Calculated properties

Compound; Space group; System; Method; Remark; Result
WSe3O12; C2; uniaxial strain ε = +1% along [001]; r²SCAN; -; volume 9.8 Å³ per atom
Ba2BeN2; I4/mmm; -; DFT-LDA; -; lowest optical phonon at the zone centre (negative if imaginary) 64.98 cm⁻¹
Li4CoSiO6; C2; -; r2SCAN + SOC; -; "orbital moments (spins along [4 0 −3], Co) -0.001 μB; orbital moments (spins along b, Co) 0.046 μB"
Sr3FeMoO7; I4mm; -; r2SCAN+U and PBEsol+U; signs depend on the cell's orientation; "piezoelectric strain coefficient (d15) 41.6 pC/N; piezoelectric strain coefficient (d31) 2.3 pC/N; piezoelectric strain coefficient (d33) -9.2 pC/N"
BaIn4Ga3; P4/mmm; -; r²SCAN; -; "plasma frequency 4.94 eV; rms Fermi velocity 9.58 ×10⁵ m/s; resistivity times mean free path 21.3 ×10⁻¹⁶ Ω m²; lowest plasma frequency 2.83 eV; highest plasma frequency 5.71 eV; resistivity times mean free path along best axis 16.7 ×10⁻¹⁶ Ω m²"
C10H10Br2O6; Cc; -; r2SCAN+rVV10; -; "electrons per atom (filled shells, Br 4p) 5.0; band centre from the valence band top (filled shells, Br 4p) -2.09 eV"
calcium dichromate; P21; -; r²SCAN; -; "largest longitudinal e 0.11 C/m²; largest thickness coupling k2 0.6 %; largest shear thickness coupling k2 0.9 %; largest clamped film e31f 0.18 C/m²; largest harvesting figure 0.68 GPa"
AgAsS2; R-3; -; r²SCAN; -; isochoric specific heat at 298 K 0.374 J/(g K)
LaCu3S3; P-31m; T = 300 K; r²SCAN; -; "median free path (heat carriers) 19 nm; median speed (heat carriers) 2.3 km/s; median lifetime (heat carriers) 7.7 ps"
KNa2BiBr6; R3; -; r2SCAN+rVV10; -; "mean Bader charge (K) 0.85 e; mean Bader charge (Na) 0.87 e; mean Bader charge (Bi) 1.55 e; mean Bader charge (Br) -0.69 e"
Ag2CaCl4; C2/m; -; r²SCAN; -; mean electron effective mass 0.45 electron masses
SrScAgTe3; Cmcm; -; HSE; -; "theoretical smallest direct gap 1.350 eV; hole mass (harmonic mean over directions) 0.294 m_e; shear modulus (Hill average) 16.99 GPa; Young's modulus (Hill average) 44.73 GPa; Poisson's ratio (Hill average) 0.317; longitudinal speed of sound in a polycrystal 3.274 km/s"
copper(II) thiocyanate; P-1; -; r2SCAN+rVV10; -; "rms displacement along one axis at 298 K (Cu) 0.165 Å; rms displacement along one axis at 298 K (C) 0.149 Å; rms displacement along one axis at 298 K (N) 0.169 Å; rms displacement along one axis at 298 K (S) 0.162 Å"
Ti4Pd; I4/mmm; -; r²SCAN; -; "field gradient Vzz (Pd) -10.3 ×10²¹ V/m²; field gradient's asymmetry (Pd) 0.18; quadrupole coupling size (Pd) 164 MHz; highest NQR line (Pd) 48.9 MHz"
Co4Ni3Pd; P-6m2; -; PET-OMat-S (machine-learned potential); -; bulk modulus 183 GPa
Hf5NiRu4; P4/mmm; -; r²SCAN; -; sizes of spin moments (with spin-orbit coupling, Ni) 0.66 μB
MgS1−xSex (x = 0.4375)–CdxMg1−xSe (x = 0.5) heterointerface on InP(110); -; -; HSE06 + SOC; -; "electron barrier from the first layer into the second -0.650 eV; hole barrier from the first layer into the second -0.685 eV; theoretical first layer's gap 3.67 eV; theoretical second layer's gap 2.33 eV"
CsIF6; R-3; +2% biaxial strain in the (10-10) plane; GGA-PBEsol; -; volume 20.3 Å³ per atom
LiMn3S6; C2/m; -; r²SCAN; -; states at the Fermi level 0.037 per eV per atom
MgRhF6; R-3; -; r²SCAN; -; volume 12.2 Å³ per atom
Cr3Si4O12; P-1; -; r2SCAN+U+rVV10; -; volume 11.7 Å³ per atom
SrLa3Ir8; R3m; -; r²SCAN; -; "elastic constant (C11) 260 GPa; elastic constant (C12) 143 GPa; elastic constant (C13) 136 GPa; elastic constant (C33) 268 GPa; elastic constant (C44) 53.3 GPa; elastic constant (C14) -8.7 GPa"
LuOsO4; P-1; -; r²SCAN; -; sizes of spin moments (with spin-orbit coupling, Os) 1.06 μB
LiCaN; Pnma; -; r²SCAN; -; "density 2.39 g/cm³; energy above competing phases -38 meV/atom; cohesive energy 3.59 eV/atom"